Calculated properties

tetragonal Ta₃Cu₄ (I4/mmm, tetragonal) was studied in r2SCAN meta-GGA, where its mean atomic volume equals 14.4 Å^3/atom.
orthorhombic LaSi₃N₅ (P2₁2₁2₁, orthorhombic) was studied in r2SCAN meta-GGA (remark: signs depend on the cell's orientation), where its electrooptic constant r41 equals 0.55 pm/V, its electrooptic constant r52 equals 0.52 pm/V and its electrooptic constant r63 equals 0.52 pm/V.
Within r2SCAN meta-GGA, orthorhombic Ca₂LaGe₄ (Immm, orthorhombic) is found to have a calcium 3d density of states at the Fermi energy per eV per calcium atom of 0.38, a lanthanum 5d density of states at the Fermi energy per eV per lanthanum atom of 0.68, a lanthanum 4f density of states at the Fermi energy per eV per lanthanum atom of 0.15, a germanium 4s density of states at the Fermi energy per eV per germanium atom of 0.046 and a germanium 4p density of states at the Fermi energy per eV per germanium atom of 0.28.
Within r2SCAN+rVV10, triclinic C₁₇H₁₇N₃O₄ (P1, triclinic) is found to have a hull distance of 166 meV per atom, a cohesive energy of 5.05 eV atom⁻¹ and a D_calc of 1.52 g/cc.
Within r2SCAN meta-GGA, cubic ScHfNiIr (F4̄3m, cubic) is found to have a density of states at the Fermi energy of 0.65 per eV per atom.
Within r2SCAN meta-GGA, amorphous Cu58Si28P14 (remark: a learned potential made the glass) is found to have a material density of 5.80 g/cc.
rhombohedral Ba₈RhPt₃ (R3̄m, rhombohedral) was studied in r2SCAN+rVV10, where its E_f equals -0.55 eV atom⁻¹.
cubic MgCd₇Te₈ (F4̄3m, cubic) was studied in r2SCAN+rVV10 shifted to the HSE06 gap, where its α_dir(589 nm) equals 3.8 per μm and its ideal PCE at 0.5 μm absorber thickness (direct transitions only) equals 26.3 %.
tetragonal Mo₂Co (I4/mcm, tetragonal) was studied in EAM (force field), where its lowest zone-center optical phonon frequency (negative if imaginary) equals 148.5 1/cm.
Within MVS, Cu3Au-type VIr₃ is found to have a DOS near E_F (about ±0.2 eV) of 0.483 states/eV per atom and an average Fermi velocity of 5.011 10⁵ m/s.
Sc2MnAg (P4/mmm) was studied in r2SCAN with spin–orbit coupling, where its spin contribution to the magnetization equals 0.48 T.
A (010)-oriented surface of monoclinic Cu₂CdSiSe₃S (Cm, monoclinic) (top layer Cu, then Se, from the bulk band edges) was studied in HSE06 hybrid DFT, where its CBM depth below vacuum equals 4.34 eV.
Within r2SCAN+rVV10, FeScSe3 (P-1) is found to have an E_f of -1.14 eV atom⁻¹.
Within r2SCAN+rVV10, orthorhombic BaAuAs₂ (Cmcm, orthorhombic) is found to have a d_NN(As–As) of 2.61 Å, an Au–As nearest-neighbor distance of 2.64 Å and a Ba–As nearest-neighbor distance of 3.36 Å.
Within r2SCAN+D3(BJ), trigonal GeGaBiSe (P3m1, trigonal) is found to have a stiffness matrix element C33 of 30.40 GPa, a stiffness matrix element C44 of 12.73 GPa and a Poisson's ratio (Hill) of 0.261.
Within r2SCAN meta-GGA, orthorhombic Ni₅Pt₆Sb (Immm, orthorhombic) is found to have an E_f of -0.14 eV atom⁻¹.
RaMn2P2 (I4/mmm) was studied in r2SCAN meta-GGA, where its mean Ra Bader volume equals 29.9 Å³, its mean Mn Bader volume equals 13.1 Å³ and its mean P Bader volume equals 27.6 Å³.
Within r2SCAN meta-GGA, MnRhPtIn (I-4m2) is found to have a density of states at the Fermi energy including spin-orbit interaction of 0.17 per eV per atom.
The F_O defect in orthorhombic Ba₂InGaO₅ (Imma, orthorhombic) (8g (0.25, 0.01, 0.25)) was studied in HSE06 hybrid DFT (remark: further charges may be stable), where its transition level ε(+/0) measured from the VBM equals 2.89 eV and its donor ionization energy (+/0) equals 0.01 eV.
Within r2SCAN+rVV10, the (101) surface of Ag2ScGaSe4 (I-4) (ending in Ag over Se, from the bulk band edges) is found to have a CBM depth below vacuum of 4.36 eV.
cubic ScCoPtIn (F4̄3m, cubic) was studied in r2SCAN meta-GGA, where its reflectance dip wavelength equals 570 nm and its dip reflectance equals 45 %.
monoclinic Nb₂V₃Si₄ (P2₁/c, monoclinic) was studied in r2SCAN meta-GGA (remark: metallic, and in good metals electrons carry most of the heat), where its B/G equals 1.80, its P-wave velocity V_P equals 7.63 km s⁻¹, its S-wave velocity V_S equals 4.31 km s⁻¹, its mean sound velocity v_m equals 4.80 km s⁻¹, its Debye temperature θ_D equals 593 K and its amorphous limit of the lattice thermal conductivity equals 1.6 W/(m K).
Within HSE06 hybrid DFT, Mg on Si's site next to Sn on Si's site in alpha-quartz SiO2 (P3221) (remark: the host may rearrange around Mg_Si–Sn_Si(0)) is found to have a metastable transition level ε(+/0) measured from the VBM of 0.06 eV and a metastable donor ionization energy (+/0) of 7.72 eV.
Electrons in C6H3Li2N3O7 (P21) was studied in HSE06 with spin–orbit coupling, where its Seebeck coefficient S at T = 900 K and doping concentration 1e+18 cm⁻³ equals -774 μV/K, its Seebeck coefficient S at T = 900 K and doping concentration 1e+19 cm⁻³ equals -576 μV/K, its Seebeck coefficient S at T = 900 K and doping concentration 1e+20 cm⁻³ equals -378 μV/K and its Seebeck coefficient S at T = 900 K and doping concentration 1e+21 cm⁻³ equals -179 μV/K.